[r2SCAN (on a learned potential's structures, which DFT didn't relax again where its forces were small, with any size correction from that potential's own relaxations)] MoN7Ta6 (P-6), ion: H, by: interstitial, directions: 1: migration barrier for interstitial H along the easiest path = 1.50 eV